According to DFT-r2SCAN, Fe2MnGa [P4/mmm] has an enthalpy of formation of -0.11 eV per atom. At the DFT-HSE06 level, KSiBO4 [P-6, hexagonal] shows an enthalpy of formation of -2.59 eV per atom. At the r2SCAN+rVV10 level, SnN2H4F2 [C2/m, monoclinic] shows an enthalpy of formation of -1.11 eV per atom. According to DFT-r2SCAN, Ta3CAs [Cmcm, orthorhombic] has an enthalpy of formation of -0.56 eV per atom. According to PET-MAD-S 1.6 (machine-learned potential), Pb2HfSi3N8 [C2, monoclinic] has an enthalpy of formation of -0.48 eV per atom. According to PET-OMAD-S (machine-learned potential), GaIn2N3 [I-4m2, tetragonal] has an enthalpy of formation of -0.17 eV per atom. At the DFT-r2SCAN level, PdTi6Sb [P63/mmc, hexagonal] shows an enthalpy of formation of -0.34 eV per atom. According to DFT-PBE, ScO2H [R-3m, rhombohedral] has an enthalpy of formation of -2.55 eV per atom. Experiment gives ScO2H (orthorhombic) a formation enthalpy of -1093.3 kJ/mol (298 K). According to DFT-PBE, CsCu3S3 [P-62m] has an enthalpy of formation of -0.42 eV per atom. At the r2SCAN+rVV10 level, SnSrO3 [R-3, rhombohedral] shows an enthalpy of formation of -2.49 eV per atom. At the DFT-PBEsol level, ordered SrHgSe0.5S1.5 [Pm, monoclinic] shows an enthalpy of formation of -1.11 eV per atom. At the DFT-r2SCAN level, In2Ba3N4 [Pnna, orthorhombic] shows an enthalpy of formation of -0.47 eV per atom. According to DFT-r2SCAN, GaSr [P63/mmc, hexagonal] (no spin) has an enthalpy of formation of -0.38 eV per atom. At the r2SCAN+U level, Sr6Ni4Ga2O17 [P-1] shows an enthalpy of formation of -2.08 eV per atom. According to DFT-r2SCAN, LaSeF [P63/mmc, hexagonal] has an enthalpy of formation of -3.35 eV per atom. According to DFT-r2SCAN, YbO [P63/mmc, hexagonal] (no spin) has an enthalpy of formation of -2.93 eV per atom. At the r2SCAN+rVV10 level, Sr2GeS4 [P21, monoclinic] shows an enthalpy of formation of -1.66 eV per atom. At the DFT-PBE level, ordered Cd0.375Mg0.5Zn0.125S0.625Se0.375 [Cm, monoclinic] shows an enthalpy of formation of -1.00 eV per atom. At the vdW-DF-C09 level, PbCaF6 [Fm-3m, cubic] shows an enthalpy of formation of -2.79 eV per atom. At the HSE06+D3 level, Ag2HgTeI2 [Imm2] (no spin) shows an enthalpy of formation of -0.21 eV per atom. At the revPBE level, ordered GaSb0.1P0.7As0.2 [Pm, monoclinic] (remark: doubtful: it includes the strain energy of another functional's geometry) shows an enthalpy of formation of -0.32 eV per atom. According to r2SCAN+rVV10, BiSn3Sr3 [Cmcm, orthorhombic] has an enthalpy of formation of -0.73 eV per atom. According to r2SCAN+rVV10, SnCa2 [Pnma, orthorhombic] has an enthalpy of formation of -0.78 eV per atom. At the DFT-r2SCAN level, Zr3Cu4Ge4 [Immm] shows an enthalpy of formation of -0.52 eV per atom. At the DFT-r2SCAN level, Hg2Zn2S3O12 [C2/c, monoclinic] shows an enthalpy of formation of -1.35 eV per atom. According to DFT-r2SCAN, MoNaTe2 [R-3m, rhombohedral] has an enthalpy of formation of -0.48 eV per atom. According to HSE06+D3, AgRbTe [Pnma, orthorhombic] has an enthalpy of formation of -0.74 eV per atom. At the r2SCAN+rVV10 level, Mg4Rh2ZnSn [P4/mmm] shows an enthalpy of formation of -0.32 eV per atom. At the DFT-PBEsol level, AlBPSb [P3m1, trigonal] shows an enthalpy of formation of -0.05 eV per atom. At the DFT-r2SCAN level, TaNaH4 [R-3m, rhombohedral] shows an enthalpy of formation of -0.17 eV per atom. At the r2SCAN+rVV10 level, SnAsBr [P21/m] shows an enthalpy of formation of -0.27 eV per atom. At the r2SCAN+U level, CrRb2Cl2F4 [I4/mmm, tetragonal] shows an enthalpy of formation of -2.52 eV per atom.